First-principles data

Task: estimate the r2SCAN result for Na2CrO4 [Cmcm].
Answer: density-of-states mass of conduction electrons 6.7 m0, effective density of states in the conduction band at 300 K 4.4e+20 cm^-3, gap to the next-higher conduction band 0.00 eV, m_h 4.0 m0, m*_DOS,h 3.9 m0 and 300 K effective density of valence-band states N_V 1.9e+20 cm^-3

Q: What does r2SCAN give for α'-Sr2SiO4 [Pnma]?
A: The density-of-states mass of conduction electrons is 0.45 m0, the effective density of states in the conduction band at 300 K is 7.6e+18 cm^-3, the gap to the next-higher conduction band is 0.89 eV, the m_h is 2.9 m0, the m*_DOS,h is 3.0 m0 and the 300 K effective density of valence-band states N_V is 1.3e+20 cm^-3.

Q: What does r2SCAN give for CaH3Pt [C2/c]?
A: The density-of-states mass of conduction electrons is 0.47 m0, the effective density of states in the conduction band at 300 K is 8.1e+18 cm^-3, the gap to the next-higher conduction band is 0.24 eV, the m_h is 0.90 m0, the m*_DOS,h is 1.5 m0 and the 300 K effective density of valence-band states N_V is 4.5e+19 cm^-3.

Task: estimate the r²SCAN+rVV10 result for AsBrCd3I2 [Pm].
Answer: density-of-states mass of conduction electrons 0.18 m0, effective density of states in the conduction band at 300 K 1.9e+18 cm^-3, gap to the next-higher conduction band 1.01 eV, m_h 0.44 m0, m*_DOS,h 0.89 m0 and 300 K effective density of valence-band states N_V 2.1e+19 cm^-3

Q: What does r2SCAN give for Mg2O6Rb2Te [C2/m]?
A: The density-of-states mass of conduction electrons is 0.48 m0, the effective density of states in the conduction band at 300 K is 8.3e+18 cm^-3, the gap to the next-higher conduction band is 2.15 eV, the m_h is 5.3 m0, the m*_DOS,h is 5.5 m0 and the 300 K effective density of valence-band states N_V is 3.2e+20 cm^-3.

Task: estimate the r2SCAN result for CaC2-type barium carbide.
Answer: density-of-states mass of conduction electrons 0.93 m0, effective density of states in the conduction band at 300 K 2.2e+19 cm^-3, gap to the next-higher conduction band 3.76 eV, m_h 1.5 m0, m*_DOS,h 20 m0 and 300 K effective density of valence-band states N_V 2.3e+21 cm^-3

Task: estimate the r²SCAN+rVV10 result for Ba3Ca3As2P4 [P-62m].
Answer: density-of-states mass of conduction electrons 1.1 m0, effective density of states in the conduction band at 300 K 3e+19 cm^-3, gap to the next-higher conduction band 0.36 eV, m_h 0.79 m0, m*_DOS,h 1.2 m0 and 300 K effective density of valence-band states N_V 3.4e+19 cm^-3

Q: What does r²SCAN+U give for K2Fe(AsO4)2 [P-3]?
A: The density-of-states mass of conduction electrons is 19 m0, the effective density of states in the conduction band at 300 K is 2.1e+21 cm^-3, the spacing of the two lowest conduction bands in the spin channel of the CBM is 1.70 eV, the m*_DOS,h is 19 m0, the 300 K effective density of valence-band states N_V is 2.1e+21 cm^-3 and the valence-band separation E_v1 − E_v2 within the VBM spin channel is 0.22 eV.

Task: estimate the r²SCAN+rVV10 result for K2GeSe2S [C2/m].
Answer: density-of-states mass of conduction electrons 1.0 m0, effective density of states in the conduction band at 300 K 2.7e+19 cm^-3, gap to the next-higher conduction band 0.75 eV, m_h 2.2 m0, m*_DOS,h 4.6 m0 and 300 K effective density of valence-band states N_V 2.5e+20 cm^-3

Task: estimate the r²SCAN+rVV10 result for Al2Se2Te2Zn [C2].
Answer: density-of-states mass of conduction electrons 0.37 m0, effective density of states in the conduction band at 300 K 5.6e+18 cm^-3, gap to the next-higher conduction band 0.62 eV, m_h 0.62 m0, m*_DOS,h 3.5 m0 and 300 K effective density of valence-band states N_V 1.7e+20 cm^-3

Q: What does r2SCAN give for Si [Cmcm]?
A: The density-of-states mass of conduction electrons is 2.2 m0, the effective density of states in the conduction band at 300 K is 8e+19 cm^-3, the gap to the next-higher conduction band is 0.00 eV, the m_h is 1.1 m0, the m*_DOS,h is 3.2 m0 and the 300 K effective density of valence-band states N_V is 1.5e+20 cm^-3.
When Si (Fd-3m) is measured, the hole mass is 0.55 m_e (density-of-states).

Q: What does r2SCAN give for AuFO [R-3]?
A: The density-of-states mass of conduction electrons is 3.1 m0, the effective density of states in the conduction band at 300 K is 1.4e+20 cm^-3, the gap to the next-higher conduction band is 0.40 eV, the m_h is 7.6 m0, the m*_DOS,h is 8.9 m0 and the 300 K effective density of valence-band states N_V is 6.7e+20 cm^-3.

Task: estimate the r²SCAN+U result for FeClO2 [P2/c].
Answer: density-of-states mass of conduction electrons 3.4 m0, effective density of states in the conduction band at 300 K 1.6e+20 cm^-3, spacing of the two lowest conduction bands in the spin channel of the CBM 0.01 eV, m_h 1.2 m0, m*_DOS,h 1.5 m0 and 300 K effective density of valence-band states N_V 4.7e+19 cm^-3

Task: estimate the r2SCAN result for NZP-type sodium zirconium arsenate.
Answer: density-of-states mass of conduction electrons 2.9 m0, effective density of states in the conduction band at 300 K 1.2e+20 cm^-3, gap to the next-higher conduction band 0.31 eV, m_h 2.4 m0, m*_DOS,h 2.7 m0 and 300 K effective density of valence-band states N_V 1.1e+20 cm^-3

Task: estimate the r2SCAN result for Sr2La3NpN6 [C2/m].
Answer: density-of-states mass of conduction electrons 1.4 m0, effective density of states in the conduction band at 300 K 4.3e+19 cm^-3, spacing of the two lowest conduction bands in the spin channel of the CBM 0.48 eV, m_h 6.5 m0, m*_DOS,h 7.8 m0 and 300 K effective density of valence-band states N_V 5.4e+20 cm^-3

Task: estimate the r2SCAN result for cubic perovskite potassium tantalate.
Answer: density-of-states mass of conduction electrons 1.8 m0, effective density of states in the conduction band at 300 K 6e+19 cm^-3, gap to the next-higher conduction band 0.00 eV, m_h 2.0 m0, m*_DOS,h 7.6 m0 and 300 K effective density of valence-band states N_V 5.3e+20 cm^-3